First-principles data

| Crystal | Functional | Remark | Cahill minimum lattice thermal conductivity at room temperature [W/m-K] | Cahill–Pohl κ_min in the high-temperature limit [W/m-K] | Longitudinal sound velocity [km s⁻¹] | S-wave velocity [km s⁻¹] |
|---|---|---|---|---|---|---|
| amorphous Si62P20Zn18 oxide | r2SCAN+rVV10 | a learned potential made the glass | 0.94 | 1.1 | 5.08 | 2.99 |